{"compound": "Gd₃Cu₄Ge₄ (gadolinium copper germanide)", "space_group": "#71", "method": "r²SCAN", "elastic stiffness C44 [GPa]": 57.8, "elastic stiffness C55 [GPa]": 69.6, "elastic stiffness C66 [GPa]": 86.6}
{"compound": "rock-salt EuTe", "space_group": "Fm-3m", "method": "BEEF-vdW", "m_spin(Eu) [Bohr magnetons]": 6.92, "experimental value": "ordered moment 6.94 μB (NaCl type, for Eu, extrapolated to 0 K)"}
{"compound": "Cu₂HgGeSe₂S₂", "space_group": "#5", "system": "Se vacancy defect, at the allowed chemical potentials that minimize its formation energy", "method": "r2SCAN with HSE06 band edges", "formation energy at the VBM for charge state 0 [eV]": 1.32, "formation energy at the VBM for charge state -2 [eV]": 2.78}
{"compound": "C₁₄H₁₁BrN₂O₄", "space_group": "#2", "method": "r2SCAN+rVV10", "energy separation ΔE to the next valence band [eV]": 0.00}